scattering in proportion to the density of states in r²SCAN with spin-orbit coupling run on titanium selenide (TiSe5) (space group Cmcm), temperature: 300, doping: 20 finished: thermopower at room temperature for electron doping of 10²⁰ cm⁻³ in the DOS scattering model = -22 μV/K, Seebeck coefficient α at room temperature for 10²⁰ cm⁻³ hole doping with relaxation time τ ∝ 1/DOS = 31 μV/K
Boltzmann transport with scattering in proportion to the density of states (r²SCAN's bands fitted to HSE06's, with spin-orbit coupling) run on Sr4Ba2Ge3N4 (space group Ccce), temperature: 300, bands: hse06, doping: 20 finished: thermopower at room temperature for electron doping of 10²⁰ cm⁻³ in the DOS scattering model = 78 μV/K, Seebeck coefficient α at room temperature for 10²⁰ cm⁻³ hole doping with relaxation time τ ∝ 1/DOS = 172 μV/K